Within Ziman's formula (on r2SCAN's electron-phonon coupling, with PBEsol's spin-orbit correction), PaNi3 (P63/mmc) is found to have a temperature coefficient of resistivity (TCR) due to electron-phonon scattering at 300 K of 0.355 % per K.